HSE06 + SOC predicts that holes in triclinic TlC3H2Se (P-1, No. 2) has a highest power factor over relaxation time (300 K) of 13 ×10¹⁰ W/(m K² s), a highest power factor over relaxation time (600 K) of 28 ×10¹⁰ W/(m K² s) and a highest power factor over relaxation time (900 K) of 38 ×10¹⁰ W/(m K² s).
r2SCAN + SOC predicts that holes in Sn2P2S6 (Pc) has a highest power factor over relaxation time (300 K) of 16 ×10¹⁰ W/(m K² s), a highest power factor over relaxation time (600 K) of 26 ×10¹⁰ W/(m K² s) and a highest power factor over relaxation time (900 K) of 28 ×10¹⁰ W/(m K² s).
r2SCAN + SOC gives electrons in AgBiTe2 (R-3m) (remark: The undoped crystal's own electrons and holes change the coefficient by 10 μV/K or more up to 10²⁰ per cm³ at 300 K, up to 10²⁰ at 600 K and up to 10²⁰ at 900 K, and the second set's often at heavier doping and lower temperature too. Those values, of which some even have their sign reversed, hang on the overlap, and on giving electrons and holes the same relaxation time. r2SCAN can close a real gap. HSE06 gives these bands a gap of 0.15 eV) a highest power factor over relaxation time (300 K) of 18 ×10¹⁰ W/(m K² s), a highest power factor over relaxation time (600 K) of 58 ×10¹⁰ W/(m K² s) and a highest power factor over relaxation time (900 K) of 100 ×10¹⁰ W/(m K² s).
r2SCAN + SOC gives holes in tetragonal Nb3Ba2CsO10 (P4/mmm, No. 123) a highest power factor over relaxation time (with a coefficient of at least 100 microvolt per K, 300 K) of 8.0 ×10¹⁰ W/(m K² s).
HSE06 + SOC predicts that electrons in Ba5Ta4O15 (P-3m1) has a highest power factor over relaxation time (300 K) of 5.2 ×10¹⁰ W/(m K² s), a highest power factor over relaxation time (600 K) of 18 ×10¹⁰ W/(m K² s) and a highest power factor over relaxation time (900 K) of 31 ×10¹⁰ W/(m K² s).
r2SCAN + SOC predicts that holes in monoclinic WV2O8 (Cm, No. 8) has a highest power factor over relaxation time (300 K) of 11 ×10¹⁰ W/(m K² s), a highest power factor over relaxation time (600 K) of 28 ×10¹⁰ W/(m K² s) and a highest power factor over relaxation time (900 K) of 42 ×10¹⁰ W/(m K² s).
r2SCAN + SOC gives electrons in IrSbSe (Pca21) (remark: The undoped crystal's own electrons and holes change the coefficient by 10 μV/K or more up to 10¹⁸ per cm³ at 900 K, and the second set's often at heavier doping and lower temperature too. Those values hang on the gap, and on giving electrons and holes the same relaxation time. r2SCAN usually makes a gap too narrow. HSE06 gives these bands a gap of 1.55 eV) a highest power factor over relaxation time (with a coefficient of at least 100 microvolt per K, 300 K) of 3.2 ×10¹⁰ W/(m K² s) and a highest power factor over relaxation time (with a coefficient of at least 100 microvolt per K, 600 K) of 20 ×10¹⁰ W/(m K² s).
HSE06 + SOC gives holes in monoclinic BaSe2 (C2/c, No. 15) a highest power factor over relaxation time (600 K) of 28 ×10¹⁰ W/(m K² s) and a highest power factor over relaxation time (900 K) of 36 ×10¹⁰ W/(m K² s).
HSE06 + SOC predicts that electrons in AgCdInS3 (Cm) has a highest power factor over relaxation time (300 K) of 1.6 ×10¹⁰ W/(m K² s), a highest power factor over relaxation time (600 K) of 4.4 ×10¹⁰ W/(m K² s) and a highest power factor over relaxation time (900 K) of 7.9 ×10¹⁰ W/(m K² s).
HSE06 + SOC predicts that holes in hexagonal CaAs (P-62m, No. 189) has a highest power factor over relaxation time (300 K) of 3.3 ×10¹⁰ W/(m K² s), a highest power factor over relaxation time (600 K) of 12 ×10¹⁰ W/(m K² s) and a highest power factor over relaxation time (900 K) of 24 ×10¹⁰ W/(m K² s).
HSE06 + SOC predicts that holes in orthorhombic AlLa3S6 (Cmc21, No. 36) has a highest power factor over relaxation time (300 K) of 8.4 ×10¹⁰ W/(m K² s), a highest power factor over relaxation time (600 K) of 15 ×10¹⁰ W/(m K² s) and a highest power factor over relaxation time (900 K) of 20 ×10¹⁰ W/(m K² s).
r2SCAN + SOC gives electron carriers in monoclinic Sn2SrF6 (C2/c, No. 15) a highest power factor over relaxation time (300 K) of 17 ×10¹⁰ W/(m K² s), a highest power factor over relaxation time (600 K) of 32 ×10¹⁰ W/(m K² s) and a highest power factor over relaxation time (900 K) of 39 ×10¹⁰ W/(m K² s).
HSE06 + SOC predicts that holes in monoclinic Mg2CaF6 (C2/m, No. 12) (remark: The holes are so heavy that they may hop rather than move in bands, which the calculation assumes) has a highest power factor over relaxation time (300 K) of 13 ×10¹⁰ W/(m K² s), a highest power factor over relaxation time (600 K) of 13 ×10¹⁰ W/(m K² s) and a highest power factor over relaxation time (900 K) of 13 ×10¹⁰ W/(m K² s).
r2SCAN + SOC predicts that electrons in Ge5Te4Se (C2/m) (remark: The undoped crystal's own electrons and holes change the coefficient by 10 μV/K or more up to 10¹⁸ per cm³ at 300 K, up to 10¹⁹ at 600 K and up to 10²⁰ at 900 K, and the second set's often at heavier doping and lower temperature too. Those values, of which some even have their sign reversed, hang on the gap, and on giving electrons and holes the same relaxation time. r2SCAN usually makes a gap too narrow. HSE06 gives these bands a gap of 0.28 eV) has a highest power factor over relaxation time (with a coefficient of at least 100 microvolt per K, 300 K) of 31 ×10¹⁰ W/(m K² s).
r2SCAN + SOC gives electron carriers in tetragonal Hg4TeSe2S (I-42m, No. 121) (remark: The undoped crystal's own electrons and holes change the coefficient by 10 μV/K or more up to 10¹⁸ per cm³ at 300 K, up to 10¹⁹ at 600 K and up to 10¹⁹ at 900 K, and the second set's often at heavier doping and lower temperature too. Those values hang on the gap, and on giving electrons and holes the same relaxation time. r2SCAN usually makes a gap too narrow. HSE06 gives these bands a gap of 0.03 eV) a highest power factor over relaxation time (300 K) of 1.1 ×10¹⁰ W/(m K² s), a highest power factor over relaxation time (600 K) of 2.8 ×10¹⁰ W/(m K² s) and a highest power factor over relaxation time (900 K) of 5.4 ×10¹⁰ W/(m K² s).
r2SCAN + SOC predicts that holes in c-Zr3N4 (I-43d) (remark: The undoped crystal's own electrons and holes change the coefficient by 10 μV/K or more up to 10¹⁸ per cm³ at 900 K, and the second set's often at heavier doping and lower temperature too. Those values hang on the gap, and on giving electrons and holes the same relaxation time. r2SCAN usually makes a gap too narrow. HSE06 gives these bands a gap of 1.53 eV) has a highest power factor over relaxation time (300 K) of 10 ×10¹⁰ W/(m K² s), a highest power factor over relaxation time (600 K) of 31 ×10¹⁰ W/(m K² s) and a highest power factor over relaxation time (900 K) of 56 ×10¹⁰ W/(m K² s).